Calculated properties

Calculations on La₂Hf₂O₅Se₂ (space group I4/mmm) with DFT-r2SCAN yield a calculated least direct gap with spin-orbit coupling of 2.13 eV.